Calculated properties

Calculations on Hg2 Mg2 S1 Se3 in Pm, no. 6 with HSE06 yield an average distance from Se to its 4 nearest neighbors of 2.614 Å and an average distance from S to its 4 nearest neighbors of 2.548 Å.